Simulation summary

[r²SCAN+rVV10] V₄AgTe₈ (space group F-43m): energy above hull = 71 meV/atom, cohesive energy = 3.74 eV/atom, states at Fermi level = 0.24 per eV per atom, unenhanced Sommerfeld coefficient = 7.4 mJ/(mol K²), density = 6.53 g/cm³, formation energy with spin-orbit coupling = -0.431 eV/atom
[r²SCAN] MnRu (space group Pnma): energy above hull = 49 meV/atom, cohesive energy = 4.84 eV/atom, states at Fermi level = 0.95 per eV per atom, unenhanced Sommerfeld coefficient = 4.50 mJ/(mol K²), density = 9.62 g/cm³